formula, symmetry, method, result
A-type praseodymium(III) oxide, -, PBE0, cell volume V (Z = 1) 79.55 Å³
TiWO4, C2/m, DFT (PBEsol), cell volume V 291.5 Å³; number of formula units Z 4
Ta2NiAs, P21/m, DFT (PBEsol), cell volume V 119.9 Å³; number of formula units Z 2
Zr2PdSi2, Immm, r2SCAN meta-GGA, cell volume V (10 atoms) 169.9 Å³
PdAl8Si7O28, P1, r2SCAN meta-GGA, cell volume V (Z = 1) 468.6 Å³
Sc4Rh3Cu, P4/mmm, r2SCAN meta-GGA, cell volume V (8 atoms) 134.1 Å³
Li3Cr4O8, R-3m, r2SCAN+U, cell volume V (hexagonal axes) 419.0 Å³; number of formula units Z 3
C8H9ClN2O3, P-1, rVV10, cell volume V (Z = 2) 463.7 Å³; volume per atom 10.08 Å³
nickel disulfide, Pnnm, HSE06+D3, cell volume V 92.28 Å³; number of formula units Z 2
Sr4MgZnSb4, Cm, PET-OMAD-S (machine-learned potential), cell volume V 642.1 Å³; number of formula units Z 2
barium hydroxide iodide, Pnma, r2SCAN+rVV10, cell volume V 393.4 Å³; number of atoms in the cell 16
ilmenite-type LiTaO3, R-3, DFT (PBE), "cell volume V (hexagonal axes, 30 atoms) 346.6 Å³; volume per atom 11.55 Å³"